DFT results

Sc2WMn3 in C2/m, no. 12 by r2SCAN → shear modulus 50.7 GPa, Young's modulus 125 GPa, ν 0.24, ρ 7.24 g/cc, bulk modulus 79.1 GPa, universal elastic anisotropy (AU) 0.19
Ca2Bi2O7 in Pnma, no. 62 by r2SCAN → shear modulus 69 GPa, Young's modulus 173 GPa
CaAg4Bi in F-43m, no. 216 by r2SCAN → shear modulus 24.0 GPa, Young's modulus 64.8 GPa, ν 0.35, ρ 8.76 g/cc, bulk modulus 71.6 GPa, universal elastic anisotropy (AU) 0.18
Mg8CuAg2In3 in P4/mmm by r2SCAN → shear modulus 22 GPa, Young's modulus 59 GPa